DFT results

monoclinic calcium aluminum phosphide (Ca$_{3}$Al$_{2}$P$_{4}$) in C2/c, no. 15
functional: derived from AMSET without the carriers' screening of phonons (r²SCAN's bands fitted to HSE06's, with spin-orbit coupling), and from the phonons' Boltzmann equation (r²SCAN+rVV10)
figure of merit zT at 600 K and optimal hole doping, with κ$_{l}$ scaled from its 300 K value: 0.132

wurtzite lanthanum nitride
functional: derived from AMSET without the carriers' screening of phonons (r²SCAN's bands fitted to HSE06's, with spin-orbit coupling), and from the phonons' Boltzmann equation (r²SCAN+rVV10)
figure of merit zT at 600 K and optimal hole doping, with κ$_{l}$ scaled from its 300 K value: 0.0366

tetragonal strontium lead selenide (SrPb$_{4}$Se$_{5}$) in I4/m, no. 87, temperature: 600, bands: hse06, carriers: holes, doping: 19
functional: derived from AMSET without the carriers' screening of phonons (r²SCAN's bands fitted to HSE06's, with spin-orbit coupling), and from the phonons' Boltzmann equation (r²SCAN+rVV10)
figure of merit zT at 600 K and optimal hole doping, with κ$_{l}$ scaled from its 300 K value: 0.99